First-principles data

Formula; Symmetry; Method; Volume [Å³ per atom]
PbHg2MgS4; I-4; r2SCAN meta-GGA; 27.2
W3MoS8; P-6m2; r²SCAN+rVV10; 18.1
TiAuB; Cmcm; PET-OMAD-S (machine-learned potential); 12.3
Pd2BiTe; P-6m2; r²SCAN+rVV10; 21.9